Computed values

Compound, Space group, System, Method, Remark, Result
orthorhombic Ag2F11La, "Ibam, no. 72", -, DFT-HSE06, -, calculated min. direct gap 1.94 eV; calculated band gap in the presence of spin-orbit coupling 1.94 eV
hexagonal AuGeN2V4, "P-6m2, no. 187", -, DFT-r2SCAN, -, ρ × λ (worst axis) 34.5 ×10⁻¹⁶ Ω m²; spin polarisation of the current 42 %
trigonal S2Se6TaW3, "P3m1, no. 156", "sulfur-site nitrogen (NS) (site 2 of 2), site fraction 1/6", HSE06+D3(BJ), -, DOS near EF (about ±0.4 eV) 0.176 states/eV per atom
C8H2Mn2O6, R-3, -, r²SCAN+rVV10, without LO-TO splitting, highest-frequency Γ mode without LO–TO splitting 3194 cm-1